Calculated properties

We ran r2SCAN on K4ZnO2(O2) (C2/m) and found that its unit-cell volume is 690.8 Å³ and its number of formula units Z is 4.
When AgSbSe (Pnma) is calculated with PBEsol, the unit-cell volume is 341.5 Å³ and the number of atoms in the cell is 12.
When V6O13 (#12) is calculated with PBE, the unit-cell volume is 442.3 Å³ and the number of formula units Z is 2.
When Ca4Mg3Al (#123) is calculated with r2SCAN, the unit-cell volume is 237.9 Å³ and the number of atoms in the cell is 8.
We ran MACE-MPA-0 (machine-learned potential) on HfNb3O8 (R-3m) and found that its unit-cell volume (hexagonal axes, Z = 3) is 387.4 Å³ and its volume per atom is 10.76 Å³.
When Zn2InSbO6 (#146) is calculated with r2SCAN, the unit-cell volume (hexagonal axes) is 340.8 Å³ and the number of formula units Z is 3.
We ran LDA on CuInTe2 (#122) and found that its unit-cell volume is 457.8 Å³ and its number of formula units Z is 4.
When Sc5As3Se3 (#25) is calculated with PET-OMat-S (machine-learned potential), the unit-cell volume is 333.9 Å³, the number of atoms in the cell is 11 and the volume per atom is 30.35 Å³.
We ran HISS on Ag5Ge (#12) and found that its unit-cell volume (Z = 2) is 211.5 Å³.
When InAuPdAg (P3m1) is calculated with PBEsol, the unit-cell volume is 80.12 Å³ and the number of formula units Z is 1.
We ran PBE on Zr3NbNi2 (#227) and found that its unit-cell volume (Z = 16) is 1730 Å³.
When CsGd2F7 (#65) is calculated with r2SCAN, the unit-cell volume is 373.0 Å³ and the number of atoms in the cell is 20.
We ran r2SCAN on HfRh2Zn (#225) and found that its unit-cell volume is 241.5 Å³ and its number of formula units Z is 4.
When TiRhP (#62) is calculated with PBEsol, the unit-cell volume is 161.2 Å³, the number of formula units Z is 4 and the volume per atom is 13.43 Å³.
When InTe (#225) is calculated with r2SCAN+D4, the unit-cell volume (8 atoms) is 238.4 Å³.
When CuAg6Sb2 (#189) is calculated with PET-OMat-S (machine-learned potential), the unit-cell volume is 181.2 Å³ and the number of formula units Z is 1.
When Fe4Ni5 (#71) is calculated with r2SCAN, the unit-cell volume is 202.4 Å³ and the number of formula units Z is 2.
When alpha-LiAlO2 (R-3m) is calculated with MS2, the unit-cell volume (hexagonal axes) is 94.99 Å³, the number of atoms in the cell is 12 and the volume per atom is 7.916 Å³.
We ran PET-OMat-S (machine-learned potential) on CsNa2P (Pmmn) and found that its unit-cell volume (8 atoms) is 262.3 Å³.
When Ti3GeO8 (#47) is calculated with r2SCAN+SOC, the unit-cell volume (12 atoms) is 121.8 Å³.
We ran r2SCAN on Nb4Si (P21/m) and found that its unit-cell volume (40 atoms) is 688.8 Å³.
We ran PBEsol on Zn2SeS (P-4m2) and found that its unit-cell volume is 83.13 Å³, its number of formula units Z is 1 and its volume per atom is 20.78 Å³.
We ran PBE+D3(BJ) on Pt3Se5S (R3) and found that its unit-cell volume (hexagonal axes, Z = 3) is 522.6 Å³.
We ran LDA on chalcopyrite MgSiN2 and found that its unit-cell volume (Z = 4) is 166.4 Å³.